DFT results

1. Y2AgCuO4 (No. 187): DFT-r2SCAN static dielectric constant 10.1
2. Ta2NiRh (P4mm): DFT-r2SCAN wavelength (dip in reflectance) 540 nm, reflectance (dip in reflectance) 53 %
3. NbNiB (Cmcm): DFT-r2SCAN quadrupole coupling size (Ni) 9.31 MHz, highest NQR line (Ni) 4.66 MHz, field gradient Vzz (B) 0.09 ×10²¹ V/m², field gradient's asymmetry (B) 0.14, quadrupole coupling size (B) 0.085 MHz, highest NQR line (B) 0.043 MHz
4. Y3Sc2Ag3 (No. 71): DFT-r2SCAN elastic constant (C44) 24.5 GPa, elastic constant (C55) 31.9 GPa, elastic constant (C66) 37.9 GPa
5. MgGa4O7 (No. 15), Ga_Mg, in the growth that favours it most: r²SCAN with HSE06 band edges (remark: further charges may be stable) formation energy with Fermi level in mid gap -1.18 eV
6. HgSnS (No. 63): r²SCAN+rVV10 bulk modulus 27 GPa
7. Ti2Rh (No. 139), +1% biaxial strain in the (100) plane: DFT (LDA) calculated band gap 0.00 eV; vs experiment: unstrained Ti2Rh (phase not stated): band gap 0 eV (a metal, no gap)
8. RuOF (No. 84): DFT-r2SCAN mean Bader charge (Ru) 1.61 e, mean Bader charge (O) -0.91 e, mean Bader charge (F) -0.70 e